Calculated properties

When In₇Sb₂₄BS₄₈ (Cm) is calculated with HSE06+D3, the cell volume V is 3870 Å³ and the number of atoms in the cell is 160.
We ran PET-OMat-S (machine-learned potential) on NiPdMn₂ (I4/mmm) (remark: not the ground state) and found that its cell volume V is 110.0 Å³ and its number of formula units Z is 2.